compound & symmetry & system & functional & result \\
\hline
hexagonal Zn2Sc (0001) & P63/mmc & top layer half a layer of Sc, then Zn and, on the other side, top layer half a layer of Sc, then 3 Zn & r²SCAN & mean surface excess energy per unit area 1.53 J m⁻²; azimuthally averaged mean surface stress (tensile > 0) 1.7 N/m \\
orthorhombic ZnTa3N (001) & Cmcm & top layer TaZn, then Ta and, on the other side, top layer Ta, then N & r²SCAN & mean surface excess energy per unit area 2.49 J m⁻²; azimuthally averaged mean surface stress (tensile > 0) 5.4 N/m \\
Ta3Sb & Pm-3n & (110) surface, ending in Sb over Ta and, on the other side, ending in Ta over Ta and Ta & r²SCAN & mean surface excess energy per unit area 2.08 J m⁻²; azimuthally averaged mean surface stress (tensile > 0) 3.3 N/m \\
Nb4VS8 & P63/mmc & (10-11) surface, ending in 2 S over V, 2 S, 2 S and 4 Nb and, on the other side, ending in 2 S over 4 Nb & r²SCAN & mean surface excess energy per unit area 1.27 J m⁻²; azimuthally averaged mean surface stress (tensile > 0) 0.6 N/m \\
tetragonal La326 (001) & I4/mmm & top layer NiO2, then La and, on the other side, top layer La, then 2 O & r²SCAN & mean surface excess energy per unit area 1.81 J m⁻²; azimuthally averaged mean surface stress (tensile > 0) -0.6 N/m \\
Be2SnGeP4 & I-4 & (101) surface, ending in Be over P and, on the other side, ending in P over Be & r²SCAN & mean surface excess energy per unit area 1.31 J m⁻²; azimuthally averaged mean surface stress (tensile > 0) 1.1 N/m \\
InAl3As4 & P-43m & (100) surface, ending in In (out of InAl) over 2 As and, on the other side, ending in Al (out of InAl) over 2 As & r²SCAN & mean surface excess energy per unit area 1.03 J m⁻²; depth of empty surface states below the conduction band minimum 0.64 eV; azimuthally averaged mean surface stress (tensile > 0) 0.0 N/m \\
cubic AlMoFe2 (111) & Fm-3m & top layer half a layer of Fe, then Al and, on the other side, top layer half a layer of Fe, then Mo & r²SCAN & mean surface excess energy per unit area 2.70 J m⁻²; azimuthally averaged mean surface stress (tensile > 0) 1.8 N/m \\